At the DFT-r2SCAN level, Zr as a dilute alloying solute in ZrW24Mo7 intermetallic (space group Fm-3m) (remark: with the Zr on W) shows a dopant solution energy of -0.04 eV, a dopant solution energy at the solubility limit of 0.37 eV, a dopant relaxation volume of 4.1 Å^3 and an E_b (solute–vacancy) of 0.21 eV.